- calcium ruthenium rhodium silicide Ca2RuRh3Si4 (P-4m2, tetragonal): r2SCAN (remark: metallic, and in good metals electrons carry most of the heat) Pugh's ductility index (B/G) 1.61, longitudinal sound velocity 6.26 km s⁻¹, shear sound velocity 3.65 km s⁻¹, average sound velocity 4.05 km s⁻¹, Debye temperature T_D 471 K, minimum lattice thermal conductivity 1.2 W/m·K
- CaCu2Al3 intermetallic (Cmcm, orthorhombic): r2SCAN (remark: metallic, and in good metals electrons carry most of the heat) Pugh's ductility index (B/G) 1.56, longitudinal sound velocity 6.09 km s⁻¹, shear sound velocity 3.58 km s⁻¹, average sound velocity 3.97 km s⁻¹, Debye temperature T_D 455 K, minimum lattice thermal conductivity 1.1 W/m·K
- Ce2N2Se (P-3m1, trigonal): r2SCAN Pugh's ductility index (B/G) 1.93, longitudinal sound velocity 5.26 km s⁻¹, shear sound velocity 2.92 km s⁻¹, average sound velocity 3.25 km s⁻¹, Debye temperature T_D 364 K, minimum lattice thermal conductivity 0.88 W/m·K
- Mg3Ga2Al intermetallic (Ibam, orthorhombic): r2SCAN (remark: metallic, and in good metals electrons carry most of the heat) Pugh's ductility index (B/G) 1.80, longitudinal sound velocity 5.35 km s⁻¹, shear sound velocity 3.02 km s⁻¹, average sound velocity 3.36 km s⁻¹, Debye temperature T_D 371 K, minimum lattice thermal conductivity 0.87 W/m·K